{"compound": "NdBr₂Cl", "space_group": "#63", "method": "DFT-HSE06", "remark": "4f levels left out", "calculated band gap [eV]": 4.1}